Simulation summary

At the DFT (r2SCAN) level, a (001)-oriented surface of aluminium vanadate [P-1] (top layer 3 O, then Al, from the bulk band edges) shows a valence band maximum below the vacuum level of 8.09 eV.

According to r²SCAN+rVV10, a (010)-oriented surface of Ba2AgInTe3 [Cmce] has a valence band maximum below the vacuum level of 3.64 eV.

At the hybrid DFT (HSE06) level, a (100)-oriented surface of MnZn2N3 [Cmc21] (9.4 Å thick film) (remark: not the ground state) shows a valence band maximum below the vacuum level of 5.38 eV.

At the r²SCAN+U level, a (100)-oriented surface of manganese(II) arsenate [P21/c] shows a valence band maximum below the vacuum level of 6.62 eV.